First-principles data

formula	space group	system	method	result
AgBiF4	P4/mmm	(101)-oriented surface, terminated by F over F and AgBi, from the bulk band edges	HSE06	surface ionization energy 7.59 eV
Mo3Ru	P4/mmm	on the lattice of Ta3Ru	OFR2	density of states within about 0.2 eV of the Fermi level 1.296 states/eV per atom; mean Fermi velocity 3.104 10⁵ m/s
Nb3IrNi3Si5	R3m	-	MACE-MPA-0 (machine-learned potential)	elastic constant C44 18.89 GPa; Poisson's ratio (Hill average) 0.412; longitudinal speed of sound in a polycrystal 5.288 km/s; transverse speed of sound in a polycrystal 2.048 km/s; elastic Debye temperature 277.5 K
P213 RuSi(110)/P63mc BeO(11-20)	-	-	r²SCAN+rVV10	work of separation 0.59 J/m²; shortest distance across 1.79 Å; interface dipole 1.82 eV